Simulation summary

tetragonal Se₂Sr (space group I4/mcm) was studied in r2SCAN+rVV10, where its calculated VBM–CBM gap equals 0.95 eV.
Within r²SCAN, cubic Ni₄PtTi (space group F4̄3m) is found to have a modulus of rigidity of 109 GPa, a Young's modulus (Y) of 282 GPa, a Poisson coefficient of 0.29, a ρ of 11.1 g cm⁻³, a bulk modulus of 227 GPa and a universal elastic anisotropy index of 0.03.
Within r2SCAN+rVV10 with HSE06 band edges, the Cr₃C₂(100)/Sc₂Te₃(001) interface (remark: this method failed a lab check: a barrier's change between two metals on one substrate) is found to have a φBn of 0.16 eV and a φBp of 0.17 eV.
orthorhombic CuIrMo₄TaW (space group Pmm2) was studied in MACE-MPA-0 (machine-learned potential), where its lowest zone-center optical phonon frequency (negative if imaginary) equals 57.02 cm-1.
monoclinic Bi₂Cu₃O₈ (space group P2₁/c) was studied in r2SCAN+U, where its avg. Bader vol. (Bi) equals 16.1 Å^3, its avg. Bader vol. (Cu) equals 9.4 Å^3 and its avg. Bader vol. (O) equals 12.8 Å^3.
Within MACE-MPA-0 (machine-learned potential), MgAuAl4 (space group C2/m) is found to have a bulk modulus B0 of 78 GPa.
trigonal CN₂TiZr₂ (space group P3m1) was studied in r²SCAN, where its density of electronic states g(E) within roughly 0.2 eV on either side of the Fermi level equals 0.316 states/eV per atom.
Within r2SCAN + SOC, p-type carriers in tetragonal Cu₂O₂S₂Sr₂Zn (space group I4/mmm) is found to have a Seebeck coefficient α for a doping density of 1e+18/cm³ at 600 K of 588 μV/K, a Seebeck coefficient α for a doping density of 1e+19/cm³ at 600 K of 390 μV/K, a Seebeck coefficient α for a doping density of 1e+20/cm³ at 600 K of 194 μV/K and a Seebeck coefficient α for a doping density of 1e+21/cm³ at 600 K of 85 μV/K.